compound & symmetry & method & result \\
\hline
NdV3P3 & Pmc21 & DFT (PBE) & unit cell volume (Z = 2) 246.8 Å³; volume per atom 17.63 Å³ \\
Ta$_6$CN & P-31c & r2SCAN meta-GGA & unit cell volume 238.6 Å³; number of formula units Z 2 \\
Cs$_3$UNp$_2$S$_6$ & C2/m & r2SCAN+rVV10 & unit cell volume (Z = 2) 726.0 Å³ \\
TaAl & R-3m & r2SCAN meta-GGA & unit cell volume (hexagonal axes, Z = 3) 102.9 Å³ \\
NaNbN$_2$ & R-3m & r2SCAN meta-GGA & unit cell volume (hexagonal axes) 142.9 Å³; number of atoms in the cell 12; volume per atom 11.91 Å³ \\
SiGe3C4 & Cm & r2SCAN meta-GGA & unit cell volume 552.7 Å³; number of formula units Z 6 \\
K$_3$YNb$_2$O$_8$ & P-3m1 & r2SCAN meta-GGA & unit cell volume 245.1 Å³; number of atoms in the cell 14 \\
Hf$_5$ZrN$_6$ & C2/m & r2SCAN meta-GGA & unit cell volume 278.0 Å³; number of formula units Z 2; volume per atom 11.58 Å³ \\